DFT results

DFT-HSE06 gives the Hf-N pair (Hf(Ge)–N(O)) in alpha-quartz germanium(IV) oxide a trap level Et − Ev (0/+1) of 2.17 eV, a trap depth Ec − Et (0/+1) of 3.30 eV, a trap level Et − Ev (-1/0) of 3.61 eV and a trap depth Ec − Et (-1/0) of 1.85 eV.

DFT-HSE06 predicts that a N interstitial (N(i)) in α-calcium silicon nitride (remark: further charges may be stable) has a trap level Et − Ev (-3/-1) of 3.67 eV and a trap depth Ec − Et (-3/-1) of 1.08 eV.

DFT-HSE06 predicts that a F vacancy defect (Vac(F)) in rhombohedral lanthanum oxide fluoride has a trap level Et − Ev (0/+1) of 4.44 eV, a trap depth Ec − Et (0/+1) of 1.42 eV, a trap level Et − Ev (-1/0) of 5.36 eV and a trap depth Ec − Et (-1/0) of 0.49 eV.

DFT-HSE06 gives Y at the Zr position (Y(Zr)) in tetragonal zirconium(IV) oxide a trap level Et − Ev (-1/+1) of 1.26 eV and a trap depth Ec − Et (-1/+1) of 4.46 eV.

r2SCAN with HSE06 band edges predicts that Mg on Al's site in Al2GeSe (space group I-42d) has a trap level Et − Ev (-1/0) of 0.75 eV and a trap depth Ec − Et (-1/0) of 1.06 eV.

r2SCAN with HSE06 band edges predicts that B vacancy in CaSn(BO3)2 (space group R-3) (remark: further charges may be stable) has a trap level Et − Ev (-2/-1) of 3.38 eV, a trap depth Ec − Et (-2/-1) of 2.50 eV, a trap level Et − Ev (-3/-2) of 3.92 eV and a trap depth Ec − Et (-3/-2) of 1.96 eV.

DD-RSH-CAM gives an O antisite on the Cl site (O(Cl)) in matlockite-type neodymium oxide chloride (remark: 4f levels left out) a trap level Et − Ev (+2/+3) of 0.81 eV, a trap depth Ec − Et (+2/+3) of 6.43 eV, a trap level Et − Ev (+1/+2) of 1.34 eV, a trap depth Ec − Et (+1/+2) of 5.90 eV, a trap level Et − Ev (0/+1) of 2.84 eV and a trap depth Ec − Et (0/+1) of 4.40 eV.

DFT-HSE06 gives F at the Se position (F(Se)) in PtSeSn (space group Pca21, orthorhombic) (remark: further charges may be stable) a trap level Et − Ev (0/+1) of 0.64 eV and a trap depth Ec − Et (0/+1) of 0.00 eV.

DFT-HSE06 predicts that the Be-Cd pair (Be(Ga)–Cd(Ga)) in hexagonal gallium mononitride has a trap level Et − Ev (-2/-1) of 1.18 eV and a trap depth Ec − Et (-2/-1) of 2.01 eV.

PBE0 predicts that a vacancy of O next to a vacancy of O in cubic Y2O3 (space group Ia-3) has a trap level Et − Ev (+3/+4) of 2.86 eV, a trap level Et − Ev (+2/+3) of 3.10 eV, a trap level Et − Ev (+1/+2) of 4.04 eV, a trap level Et − Ev (0/+1) of 4.96 eV and a trap level Et − Ev (-1/0) of 5.61 eV.

DFT-HSE06 predicts that a S interstitial (S(i)) in S2Sc2Se (space group Immm, orthorhombic) (remark: further charges may be stable) has a trap level Et − Ev (-1/0) of 2.11 eV and a trap depth Ec − Et (-1/0) of 0.02 eV.

DFT-HSE06 gives Al at an interstitial site (Al(i)) in fluorite ceric oxide a trap level Et − Ev (+2/+3) of 2.90 eV and a trap depth Ec − Et (+2/+3) of 0.61 eV.